At the r2SCAN level, Ba2Ge3 (space group Cmcm) shows a NN Ge–Ge separation of 2.52 angstrom and a closest Ba–Ge contact distance of 3.40 angstrom.

At the r2SCAN+rVV10 level, Ga2Se5 (space group I4/m) shows a closest Ga–Se contact distance of 2.43 angstrom and a NN Se–Se separation of 2.67 angstrom.